Simulation summary

Compound	Space group	System	Method	Remark	Result
Sn3As2P	C2/m, monoclinic	-	rVV10	-	shear modulus (Hill average) 19.79 GPa; Young's modulus (Hill average) 49.56 GPa; highest zone-centre vibration of the computed cell 272.6 cm⁻¹; energy of mixing from SnP and SnAs in the C2/m structure 3.409 meV/atom; Poisson's ratio (Hill average) 0.252
BaAgSi6	P4/mmm, tetragonal	on the lattice of BaAgGa6	PET-OMat-S (machine-learned potential)	-	shear modulus (Hill average) 8.26 GPa; Young's modulus (Hill average) 22.63 GPa; elastic constant C11 74.98 GPa; elastic constant C12 47.43 GPa; elastic constant C13 25.09 GPa; elastic constant C33 18.66 GPa
SiC3O8	C2, monoclinic	-	DFT (PBEsol)	-	shear modulus (Hill average) 58.15 GPa; Young's modulus (Hill average) 143.5 GPa; highest zone-centre vibration of the computed cell 1282 cm⁻¹; Poisson's ratio (Hill average) 0.234; longitudinal speed of sound in a polycrystal 7.919 km/s; transverse speed of sound in a polycrystal 4.669 km/s
MgAlAsSe	R3m	-	PET-OMat-S (machine-learned potential)	-	shear modulus (Hill average) 25.31 GPa; Young's modulus (Hill average) 65.67 GPa; elastic constant C11 95.49 GPa; elastic constant C12 34.75 GPa; elastic constant C13 30.51 GPa; elastic constant C33 102.9 GPa
CoPd2Ni4	R3m	-	MACE-MPA-0 (machine-learned potential)	-	shear modulus (Hill average) 86.44 GPa; Young's modulus (Hill average) 225.9 GPa; elastic constant C11 329.2 GPa; elastic constant C12 143.2 GPa; elastic constant C13 114.3 GPa; elastic constant C33 351.4 GPa
Ag2HgSnSTe3	Cm	-	PET-OMat-S (machine-learned potential)	-	shear modulus (Hill average) 12.35 GPa; Young's modulus (Hill average) 33.14 GPa; Poisson's ratio (Hill average) 0.342; longitudinal speed of sound in a polycrystal 2.902 km/s; transverse speed of sound in a polycrystal 1.422 km/s; elastic Debye temperature 149.3 K
Ti2WRu	Fm-3m, cubic	-	PET-OMat-S (machine-learned potential)	-	shear modulus (Hill average) 52.15 GPa; Young's modulus (Hill average) 143.3 GPa; elastic constant C11 283.5 GPa; elastic constant C12 143.2 GPa; elastic constant C44 42.71 GPa; Poisson's ratio (Hill average) 0.374
Ag2ZnSiSTe3	Cm, monoclinic	-	PET-MAD-S 1.6 (machine-learned potential)	-	shear modulus (Hill average) 17.30 GPa; Young's modulus (Hill average) 46.36 GPa; highest zone-centre vibration of the computed cell 430.4 cm⁻¹; Poisson's ratio (Hill average) 0.340; longitudinal speed of sound in a polycrystal 3.602 km/s; transverse speed of sound in a polycrystal 1.775 km/s
LaCu3Si	P4mm, tetragonal	-	MACE-MPA-0 (machine-learned potential)	-	shear modulus (Hill average) 41.12 GPa; Young's modulus (Hill average) 106.8 GPa; elastic constant C11 148.7 GPa; elastic constant C12 36.68 GPa; elastic constant C13 72.97 GPa; elastic constant C33 135.7 GPa
IrPt3Rh4	R-3m, rhombohedral	-	MACE-MPA-0 (machine-learned potential)	-	shear modulus (Hill average) 120.1 GPa; Young's modulus (Hill average) 315.2 GPa; elastic constant C11 457.4 GPa; elastic constant C12 201.6 GPa; elastic constant C13 183.1 GPa; elastic constant C33 475.2 GPa
AgSbS3	C2/m, monoclinic	-	PET-OMat-S (machine-learned potential)	-	shear modulus (Hill average) 11.63 GPa; Young's modulus (Hill average) 31.11 GPa; highest zone-centre vibration of the computed cell 497.2 cm⁻¹; Poisson's ratio (Hill average) 0.337; longitudinal speed of sound in a polycrystal 3.287 km/s; transverse speed of sound in a polycrystal 1.628 km/s
MoWAl2Co4	Amm2	-	MACE-MPA-0 (machine-learned potential)	-	shear modulus (Hill average) 64.29 GPa; Young's modulus (Hill average) 173.0 GPa; Poisson's ratio (Hill average) 0.345; longitudinal speed of sound in a polycrystal 5.367 km/s; transverse speed of sound in a polycrystal 2.608 km/s; elastic Debye temperature 375.9 K
Mg2Ag2BiSb	Imma, orthorhombic	-	MACE-MPA-0 (machine-learned potential)	-	shear modulus (Hill average) 12.06 GPa; Young's modulus (Hill average) 33.45 GPa; highest zone-centre vibration of the computed cell 189.1 cm⁻¹; Poisson's ratio (Hill average) 0.387; longitudinal speed of sound in a polycrystal 3.030 km/s; transverse speed of sound in a polycrystal 1.303 km/s
Bi2YS4I	C2/m, monoclinic	-	PET-MAD-S 1.6 (machine-learned potential)	doubtful: it relaxed to a cell whose proportions differ from the given one's by over 8%	shear modulus (Hill average) 18.66 GPa; Young's modulus (Hill average) 45.83 GPa; Poisson's ratio (Hill average) 0.228; longitudinal speed of sound in a polycrystal 3.048 km/s; transverse speed of sound in a polycrystal 1.808 km/s; elastic Debye temperature 197.0 K
Zn2SnSe4	I-42m, tetragonal	-	DFT (r2SCAN)	-	shear modulus (Hill average) 22.43 GPa; Young's modulus (Hill average) 56.09 GPa; elastic constant C11 53.41 GPa; elastic constant C12 25.34 GPa; elastic constant C13 30.19 GPa
TiPtAl5	P4/mmm, tetragonal	-	PET-OMAD-S (machine-learned potential)	-	shear modulus (Hill average) 51.34 GPa; Young's modulus (Hill average) 134.0 GPa; elastic constant C11 194.5 GPa; elastic constant C12 55.61 GPa; elastic constant C13 88.90 GPa; elastic constant C33 173.8 GPa
Mg2ZnHg4Te7	R3m, rhombohedral	-	PET-MAD-S 1.6 (machine-learned potential)	-	shear modulus (Hill average) 12.40 GPa; Young's modulus (Hill average) 33.62 GPa; elastic constant C11 59.42 GPa; elastic constant C12 29.90 GPa; elastic constant C13 26.25 GPa; elastic constant C33 66.70 GPa
Sb4SSe5	C2/m, monoclinic	-	PET-OMat-S (machine-learned potential)	-	shear modulus (Hill average) 14.22 GPa; Young's modulus (Hill average) 35.64 GPa; Poisson's ratio (Hill average) 0.253; longitudinal speed of sound in a polycrystal 2.903 km/s; transverse speed of sound in a polycrystal 1.669 km/s; elastic Debye temperature 178.2 K
MgZrNi4	F-43m, cubic	-	SevenNet-l3i5 (machine-learned potential)	-	shear modulus (Hill average) 53.48 GPa; Young's modulus (Hill average) 145.1 GPa; elastic constant C11 223.4 GPa; elastic constant C12 142.1 GPa; elastic constant C44 64.26 GPa; Poisson's ratio (Hill average) 0.357
Fr2TaOCl5	I4mm, tetragonal	-	PET-MAD-S 1.6 (machine-learned potential)	-	shear modulus (Hill average) 7.16 GPa; Young's modulus (Hill average) 18.58 GPa; elastic constant C11 29.23 GPa; elastic constant C12 6.49 GPa; elastic constant C13 10.64 GPa; elastic constant C33 24.06 GPa
BaCa2NP	P4/mmm, tetragonal	-	SevenNet-l3i5 (machine-learned potential)	-	shear modulus (Hill average) 34.07 GPa; Young's modulus (Hill average) 83.28 GPa; elastic constant C11 113.8 GPa; elastic constant C12 33.54 GPa; elastic constant C13 18.09 GPa; elastic constant C33 88.82 GPa
AgGaSe2	P-4m2, tetragonal	-	SevenNet-0+D3(BJ) (machine-learned potential)	-	shear modulus (Hill average) 10.10 GPa; Young's modulus (Hill average) 28.48 GPa; elastic constant C11 74.71 GPa; elastic constant C12 30.69 GPa; elastic constant C13 48.54 GPa; elastic constant C33 77.12 GPa
ZrPt5Zn4	P4/mmm	-	PET-OMAD-S (machine-learned potential)	-	shear modulus (Hill average) 60.02 GPa; Young's modulus (Hill average) 162.0 GPa; elastic constant C11 253.2 GPa; elastic constant C12 125.2 GPa; elastic constant C13 162.5 GPa; elastic constant C33 211.8 GPa
HfSeTe	F-43m	-	PET-OMAD-S (machine-learned potential)	-	shear modulus (Hill average) 20.74 GPa; Young's modulus (Hill average) 52.15 GPa; elastic constant C11 58.00 GPa; elastic constant C12 24.66 GPa; elastic constant C44 24.01 GPa; Poisson's ratio (Hill average) 0.257
MgZnC	P3m1	3 + 3 superlattice	SevenNet-l3i5 (machine-learned potential)	-	shear modulus (Hill average) 71.79 GPa; Young's modulus (Hill average) 179.4 GPa; Poisson's ratio (Hill average) 0.250; longitudinal speed of sound in a polycrystal 6.802 km/s; transverse speed of sound in a polycrystal 3.928 km/s; elastic Debye temperature 565.5 K
La4TiPS2	P2/m	-	PET-OMat-S (machine-learned potential)	-	shear modulus (Hill average) 21.24 GPa; Young's modulus (Hill average) 57.08 GPa; Poisson's ratio (Hill average) 0.344; longitudinal speed of sound in a polycrystal 4.097 km/s; transverse speed of sound in a polycrystal 1.999 km/s; elastic Debye temperature 222.1 K
TiMo2Si2C5	P3m1, trigonal	-	PET-MAD-S 1.6 (machine-learned potential)	-	shear modulus (Hill average) 83.06 GPa; Young's modulus (Hill average) 219.1 GPa; elastic constant C11 328.3 GPa; elastic constant C12 114.0 GPa; elastic constant C13 129.4 GPa; elastic constant C33 430.5 GPa
MoWPt4Pd4	P2_1/m, monoclinic	2 + 2 superlattice	EAM (force field)	-	shear modulus (Hill average) 42.63 GPa; Young's modulus (Hill average) 120.1 GPa; Poisson's ratio (Hill average) 0.408; longitudinal speed of sound in a polycrystal 4.134 km/s; transverse speed of sound in a polycrystal 1.629 km/s; elastic Debye temperature 221.1 K
La6As2SbBi3	C2/m, monoclinic	-	PET-MAD-S 1.6 (machine-learned potential)	-	shear modulus (Hill average) 29.88 GPa; Young's modulus (Hill average) 73.99 GPa; Poisson's ratio (Hill average) 0.238; longitudinal speed of sound in a polycrystal 3.504 km/s; transverse speed of sound in a polycrystal 2.054 km/s; elastic Debye temperature 209.6 K
TiVC	Cm, monoclinic	-	PET-OMAD-S (machine-learned potential)	-	shear modulus (Hill average) 114.0 GPa; Young's modulus (Hill average) 288.8 GPa; Poisson's ratio (Hill average) 0.266; longitudinal speed of sound in a polycrystal 8.210 km/s; transverse speed of sound in a polycrystal 4.635 km/s; elastic Debye temperature 678.9 K
U2SbAsSe2	P2_1/m, monoclinic	2 + 2 superlattice	SevenNet-0 (machine-learned potential)	-	shear modulus (Hill average) 29.74 GPa; Young's modulus (Hill average) 78.45 GPa; Poisson's ratio (Hill average) 0.319; longitudinal speed of sound in a polycrystal 3.373 km/s; transverse speed of sound in a polycrystal 1.739 km/s; elastic Debye temperature 202.7 K
SnSiO4	P2/c	-	rigid-ion Morse (force field)	-	shear modulus (Hill average) 76.62 GPa; Young's modulus (Hill average) 190.4 GPa; Poisson's ratio (Hill average) 0.243; longitudinal speed of sound in a polycrystal 6.320 km/s; transverse speed of sound in a polycrystal 3.683 km/s; elastic Debye temperature 558.5 K